Within r2SCAN+rVV10, the 151Eu nuclear gamma resonance (NGR) spectrum of TlEu$_{2}$Se$_{3}$ (Immm) is found to have an isomer shift (IS) at the Eu site relative to EuF$_{3}$ of -8.1 mm/s, an e²qQ for Eu of -2.02 mm/s, a main component V$_{zz}$ of the EFG tensor at Eu of -1.61 ×10²¹ V/m² and an asymmetry parameter of the electric field gradient at Eu of 0.89.